Q: What does r2SCAN+rVV10 give for the TiAl3(112)/Ni2B(211) interface?
A: The work of separation (WoS) is 4.08 J/m^2, the shortest interatomic distance across the interface is 2.16 angstrom and the contact potential difference (CPD) is -1.03 eV.

Q: What does r2SCAN with spin–orbit coupling give for mobile electrons in C16H16CdN6O8 (space group P-1, no. 2) (remark: The electrons are so heavy that they may hop rather than move in bands, which the calculation assumes)?
A: The largest ratio of power factor to scattering time at 300 K is 5.8 ×10¹⁰ W/(m K² s), the largest ratio of power factor to scattering time at 600 K is 5.2 ×10¹⁰ W/(m K² s) and the largest ratio of power factor to scattering time at 900 K is 4.6 ×10¹⁰ W/(m K² s).

Task: estimate the DFT (r2SCAN) result for Pd8SnAs2 (space group C2/m).
Answer: ρλ along the worst axis 18.1 ×10⁻¹⁶ Ω m²

Q: What does DFT (r2SCAN) give for As2 Cd1 K4 (space group R-3m, no. 166)?
A: The electronic dielectric permittivity ε_el (r2SCAN meta-GGA) is 4.74.

Task: estimate the DFT (PBEsol) result for Ag3 Ir1 Sc4 (space group P4/mmm, no. 123).
Answer: electronic density of states near the Fermi level (within about 0.2 eV) 0.830 states/eV per atom

Q: What does DFT (r2SCAN) give for Cu1 La1 Zn11 (space group C2/m, no. 12)?
A: The avg. Bader charge (La) is 1.37 e, the avg. Bader charge (Cu) is -0.31 e and the avg. Bader charge (Zn) is -0.10 e.

Q: What does SevenNet-0+D3(BJ) (machine-learned potential) give for C7H4BrNS (space group P21)?
A: The volume per atom is 12 Å3/atom.

Task: estimate the PET-MAD-S 1.6 (machine-learned potential) result for Hf3 Mo1 N3 (space group R3m, no. 160) (at 3 GPa).
Answer: volume per atom 12 Å3/atom

Q: What does DFT (r2SCAN) give for Sr2RhAgN (space group P4/mmm)?
A: The unscreened free-electron (Drude) plasma energy is 4.50 eV, the lowest principal unscreened plasma frequency is 2.84 eV, the lowest plasmon energy ħω_pl is 9.78 eV, the negative of the ratio of the real to the imaginary part of the permittivity at 633 nm is 0.18, the solar absorptance α_s (opaque) is 47 % and the T_vis of a 10 nm film is 38 %.

Task: estimate the DFT (r2SCAN) result for Ce1 N1 Sb1 Te2 (space group R-3m, no. 166).
Answer: calculated energy gap 0.3 eV

Task: estimate the hybrid DFT (HSE06) result for RuPt2Sb2As2Te2 (space group Pbca).
Answer: calculated minimum vertical gap between the valence and conduction bands 0.58 eV and calculated band gap in the presence of spin-orbit coupling 0.36 eV

Task: estimate the r2SCAN, from the optical spectrum result for Hf1 Mg1 N3 Zr1 (space group Imm2, no. 44).
Answer: intraband plasma energy ħω_p 5.16 eV

Task: estimate the r2SCAN+rVV10 result for Rb1 Sb5 V3 (space group P6/mmm, no. 191).
Answer: average QTAIM atomic volume of Rb 29.4 Å3, average QTAIM atomic volume of V 11.7 Å3 and average QTAIM atomic volume of Sb 34.5 Å3

Task: estimate the r2SCAN+rVV10 result for zirconium ditelluride (space group P63mc, no. 186).
Answer: DOS(E_F) (with SOC) 0.29 per eV per atom

Q: What does DFT (r2SCAN) give for H1 Li1 O6 P2 (space group C2/c, no. 15) (remark: has imaginary modes)?
A: The most imaginary phonon frequency is -541 cm-1, the frequency of the highest phonon mode is 1454 cm-1 and the maximum longitudinal phonon frequency at the Gamma point is 1454 cm-1.

Task: estimate the r2SCAN with HSE06 band edges result for a vacancy on the As sublattice in As1 Nb1 O5 (space group P4/n, no. 85) (in the growth that favours it most) (remark: further charges may be stable).
Answer: E_f(q = +3, E_F = E_VBM) 1.77 eV, E_f(q = +2, E_F = E_VBM) 2.74 eV, E_f(q = +1, E_F = E_VBM) 4.86 eV, E_f(q = 0, E_F = E_VBM) 6.95 eV, E_f(q = -1, E_F = E_VBM) 9.63 eV and E_f(q = -2, E_F = E_VBM) 12.47 eV

Task: estimate the hybrid DFT (HSE06) result for CoAu2(CN)8·8H2O (space group P-1, no. 2).
Answer: calculated energy gap 4.0 eV

Q: What does DFT (r2SCAN) give for Cl1 H5 Sr3 (space group Cmcm, no. 63)?
A: The enthalpy of formation is -1.0 eV/atom.

Q: What does DFT (r2SCAN) give for Pr2O3 (space group Ia-3)?
A: The root-mean-square displacement of Pr along one axis at 0 K is 0.032 angstrom and the root-mean-square displacement of O along one axis at 0 K is 0.057 angstrom.

Task: estimate the r2SCAN+rVV10 result for Ni(001) deposited on TiO2(101) (anatase structure) (remark: this method failed a lab check: a work of adhesion's change between two substrates).
Answer: interfacial cleavage energy 1.44 J/m^2, work of adhesion (capped at twice the metal surface energy) 1.44 J/m^2 and contact angle (CA) 120 degrees
Experimentally, Ni on TiO2 has a work of adhesion of 1.76 J/m² (liquid metal, sessile drop).

Q: What does hybrid DFT (HSE06) give for C at the N position next to Zr at the Al position in wurtzite aluminum nitride (remark: shallow levels aren't counted)?
A: The most negative thermodynamically stable charge state is -1 e.

Q: What does DFT (r2SCAN) give for ordered Ba0.5Ca0.5MgGa (space group P-3m1, no. 164)?
A: The elastic tensor component C11 is 82.6 GPa, the elastic tensor component C12 is 21.9 GPa, the elastic tensor component C13 is 11.8 GPa, the elastic tensor component C33 is 59.9 GPa, the elastic tensor component C44 is 17.7 GPa and the elastic tensor component C14 is -0.1 GPa.

Q: What does r2SCAN+rVV10 give for Br5 Li1 Rb2 Sr1 (space group Cmc21, no. 36)?
A: The avg. Bader charge (Rb) is 0.84 e, the avg. Bader charge (Li) is 0.90 e, the avg. Bader charge (Sr) is 1.58 e and the avg. Bader charge (Br) is -0.83 e.

Task: estimate the r2SCAN+U result for B1 F6 In1 Mn1 (space group C2, no. 5).
Answer: conduction-band effective mass at 4° from the c axis 0.57 m_0, effective mass of electrons along the crystallographic b axis 0.93 m_0 and m_n* at 4° to the bc-plane normal 1.1 m_0

Task: estimate the DFT (r2SCAN) result for O6 Sb1 Ti1 Yb1 (space group P312, no. 149).
Answer: net magnetic moment μ 0.1 Bohr magnetons per atom

Task: estimate the DFT (r2SCAN) result for NiZnSn (space group P4/nmm).
Answer: ρλ along the worst axis 10.1 ×10⁻¹⁶ Ω m²

Q: What does DFT (r2SCAN) give for ordered BaZnSn0.5Si0.5 (space group P-6m2, no. 187)?
A: The enthalpy of formation is -0.5 eV/atom.

Task: estimate the r2SCAN+rVV10 shifted to the HSE06 gap result for K10O3Br4 (space group I4/mmm).
Answer: calculated absorption onset relative to the band gap 0.12 eV, optical absorption edge at 10 μm⁻¹ (direct transitions only) 5.59 eV, 589 nm absorption coefficient due to k-conserving transitions 0.00 per μm and ideal solar conversion efficiency of a 0.5 micron thick PV cell without phonon-assisted absorption 14.7 %

Task: estimate the DFT (r2SCAN) result for B1 Cu1 Ir1 (space group Fdd2, no. 43).
Answer: small-sphere absorption in water over the 400–700 nm range 13 μm²/μm³ and small-sphere absorption in water over the 700–1350 nm range 5.1 μm²/μm³

Task: estimate the HSE06+D3 result for bismuth sulfobromide (space group P21/m, no. 11) (+0.8% biaxial strain in the (100) plane).
Answer: lowest zone-center optical phonon frequency (negative if imaginary) 37.35 cm-1

Q: What does DFT (r2SCAN) give for Mg (space group P63/mmc)?
A: The unscreened free-electron (Drude) plasma energy is 7.51 eV, the lowest principal unscreened plasma frequency is 7.21 eV, the lowest plasmon energy ħω_pl is 10.82 eV, the negative of the ratio of the real to the imaginary part of the permittivity at 633 nm is 3.7, the solar absorptance α_s (opaque) is 8 % and the T_vis of a 10 nm film is 26 %.

Q: What does r2SCAN with spin–orbit coupling give for La2 Ni1 Rh4 Sb3 (space group P-4m2, no. 115)?
A: The m_L(Ni) with spins along the c direction is 0.079 μ_B and the μ_orb of Ni (spins ∥ a) is 0.091 μ_B.